First-principles data

formula & method & remark & result \\
\hline
hexagonal BN(0001) grown on rhombohedral Sb$_{2}$Te$_{2}$Se(0001) & r²SCAN+rVV10 & - & work of separation per unit area 0.295 J/m2; shortest nearest-neighbor distance across the interface 3.63 Å; potential step due to the interface dipole -0.214 eV \\
P-3m1 BaMg2As2(0001) on P-3m1 SrMg2As2(0001), fit 3 & r²SCAN+rVV10 & - & work of separation per unit area 1.64 J/m2; shortest nearest-neighbor distance across the interface 2.70 Å; potential step due to the interface dipole -0.0885 eV \\
cubic PtAl(100) grown on cubic RbI(100) & r²SCAN+rVV10 & this method failed a lab check: work of separation & work of separation per unit area 0.43 J/m2 \\
hexagonal V$_{2}$AlC(0001) grown on trigonal IrGe$_{4}$(0001) & r²SCAN+rVV10 & - & work of separation per unit area 3.96 J/m2; shortest nearest-neighbor distance across the interface 2.41 Å; Φ(V$_{2}$AlC) − Φ(IrGe$_{4}$) 0.253 eV \\
cubic LiBr(110) grown on cubic Si(110), fit 4 & r²SCAN+rVV10 & - & work of separation per unit area 0.566 J/m2; shortest nearest-neighbor distance across the interface 2.47 Å; potential step due to the interface dipole -1.44 eV \\
Fm-3m BaTe(100) on R-3m NaLuS2(10-14) & r²SCAN+rVV10 & - & work of separation per unit area 0.43 J/m2; shortest nearest-neighbor distance across the interface 3.09 Å; potential step due to the interface dipole -0.29 eV \\
bilayer of HfZrSe$_{4}$ & r²SCAN+rVV10 & this method failed a lab check: work of separation & separation energy per unit area 0.287 J/m2 \\
cubic TiRu(110) grown on β-Ta$_{2}$N(10-10) & r²SCAN+rVV10 & - & work of separation per unit area 4.24 J/m2; shortest nearest-neighbor distance across the interface 2.17 Å; Φ(TiRu) − Φ(Ta$_{2}$N) 0.41 eV \\